Compound	Symmetry	Case	Functional	Remark	Result
Mg8B5N10I	Imma	I on N's site, site 16j at 0.14 0.12 0.1, in the growth that favours it most	r²SCAN with HSE06 band edges	further charges may be stable	E_f(q = +2, EF = E_VBM) 0.90 eV; E_f(q = +1, EF = E_VBM) 2.20 eV; E_f(q = 0, EF = E_VBM) 3.08 eV
monoclinic Y2WO4(TeO3)2	#15	-	r2SCAN	-	average volume per atom 13.3 A^3/atom
cubic Fe4PtPd	#216	spins tetrahedral	PBEsol	-	average distance from each atom to its closest neighbor 2.485 angstrom
monoclinic Sb2Se3	#11	holes	r²SCAN + SOC	The undoped crystal's own electrons and holes change the coefficient by 10 μV/K or more up to 10¹⁸ per cm³ at 600 K and up to 10¹⁹ at 900 K, and the second set's often at heavier doping and lower temperature too. Those values hang on the gap, and on giving electrons and holes the same relaxation time. r2SCAN usually makes a gap too narrow. HSE06 gives these bands a gap of 0.42 eV	peak thermoelectric power factor per relaxation time at 300 K for a thermopower magnitude of 100 μV/K or more 4.3 ×10¹⁰ W/(m K² s); peak thermoelectric power factor per relaxation time at 600 K for a thermopower magnitude of 100 μV/K or more 8.8 ×10¹⁰ W/(m K² s)
scheelite-type NaLaMo2O8	I-4	-	r2SCAN	-	elastic stiffness C16 12.8 GPa
ZnCN2	I-42d	electrons	HSE06 + SOC	-	peak relaxation-time-normalized power factor at 300 K 3.7 ×10¹⁰ W/(m K² s); peak relaxation-time-normalized power factor at 600 K 10 ×10¹⁰ W/(m K² s); peak relaxation-time-normalized power factor at 900 K 19 ×10¹⁰ W/(m K² s)
monoclinic K2CaZnSTe2	#8	-	PBEsol	-	calculated minimum direct band gap 2.099 eV
orthorhombic MnInZrTe3	#63	-	r²SCAN+rVV10	-	average volume per atom 28.0 A^3/atom
tetragonal Ca2Zn3Al4Sn	#115	-	r2SCAN	-	unscreened intraband plasma energy 4.67 eV; minimum Drude plasma frequency over polarization directions 2.07 eV; energy of the lowest plasmon mode 13.10 eV; solar absorptance at zero transmittance 39 %; visible light transmittance of a 10 nm film 13 %; hyperbolic window width 0.14 eV
tetragonal Ca5Si2Bi	#140	-	r2SCAN	-	interstitial electron count per f.u. 0.31
rhombohedral PbNi2ScO6	#146	-	HSE06	-	calculated band gap in one spin channel 3.29 eV
monoclinic Dy2O2(SO4)	#15	(310) facet, O termination above 4 O	r2SCAN	-	γ_surf 0.77 J/m^2
rhombohedral ZnAlAsSe	#160	-	HSE06 with spin-orbit coupling where it matters, at 300 K	-	valence-band DOS effective mass md* from HSE06 0.53 m_0
orthorhombic C14H9I	#62	at 3 GPa	HSE06+D3(BJ)	-	lowest zone-centre optic mode frequency (negative when imaginary) 23.72 1/cm
BaMgIrZn2	P4/mmm	-	r2SCAN	-	interband ε2 at 3 eV 8.7; interband ε2 at 5 eV 6.1
tetragonal BaZnGa3	#119	-	r2SCAN	-	average QTAIM charge of Ba 1.20 e; average QTAIM charge of Zn -0.14 e; average QTAIM charge of Ga -0.35 e
monoclinic Sr2Mg2P3	#12	-	r2SCAN	-	average QTAIM charge of Sr 1.44 e; average QTAIM charge of Mg 1.60 e; average QTAIM charge of P -2.02 e
tetragonal La2Mo2O7	#88	-	r²SCAN+U	-	magnetization M 0.36 Bohr magnetons per atom
SrNiTeO6	P312	-	revTPSS	-	calculated band-gap energy 1.40 eV
orthorhombic Er2B2O5Cl2	#55	-	r2SCAN	without LO-TO splitting	ω_max(Γ) 1490 1/cm
trigonal KCoAu3(CN)6	#149	-	r²SCAN and HSE06	-	highest longitudinal piezoelectric constant e 0.06 C m⁻²; maximum d33 over all directions 7.7 pC/N; magnitude of the hydrostatic piezoelectric coefficient dh 0.0 pC/N; effective g33 along the optimum direction 200 mV m/N; max. coupling kt² 0.3 %; maximum e31,f 0.13 C m⁻²
tetragonal La2PdPtGe2N2	#115	+1.6% uniaxial strain along [110]	HSE06	-	calculated band-gap energy 0.00 eV
tetragonal Au2SnSb	#123	-	r2SCAN	-	DOS(EF) 0.44 per eV per atom
monoclinic Fe2Rh5Pt5	#12	-	r2SCAN	-	density of states at the Fermi level with spin-orbit coupling 0.90 per eV per atom; cohesive energy per atom with spin-orbit coupling (SOC) 5.26 eV atom⁻¹
trigonal Sr3Al3Si2VO14	#150	-	mBJ	doubtful	hole eff. mass (directional harmonic avg.) 3.266 m_0
hafnon (HfSiO4)	-	Si_{Hf}-Si_{Hf} pair	PBE0	-	transition level ε(3+/2+) measured from the VBM 0.79 eV; transition level ε(2+/+) measured from the VBM 1.26 eV; transition level ε(+/0) measured from the VBM 1.40 eV; transition level ε(0/2-) measured from the VBM 4.44 eV
monoclinic Ca2BiScO6	#14	-	r2SCAN	-	density 5.56 g/cc; ΔE vs. competing phases -25 meV per atom; crystal binding energy relative to isolated atoms 5.44 eV atom⁻¹
monoclinic BaSe2S	#9	-	r²SCAN+rVV10	-	EFG tensor eigenvalue Vzz for Ba -7.59 ×10²¹ V/m²; asymmetry parameter of the electric field gradient at Ba 0.48; magnitude of the Ba quadrupole coupling constant 43.3 MHz; highest nuclear quadrupole resonance frequency of barium 22.5 MHz; EFG tensor eigenvalue Vzz for S -23.2 ×10²¹ V/m²; asymmetry parameter of the electric field gradient at S 0.48
orthorhombic BaAg2ZnPb	#44	-	HSE06	-	calculated band-gap energy 0.00 eV
rhombohedral LaRhCuZn	#160	(11-20) facet, 6.4 Å film	HSE06	-	calculated band-gap energy 0.00 eV
tetragonal Nb2Ni9Zn	#123	-	r2SCAN	-	formation energy -0.23 eV atom⁻¹
monoclinic BaPt2GeBi	#11	-	r2SCAN	-	volume-normalised absorption cross-section of a small spherical particle in water over 400–700 nm 20 μm²/μm³; volume-normalised absorption cross-section of a small spherical particle in water over 700–1350 nm 6.2 μm²/μm³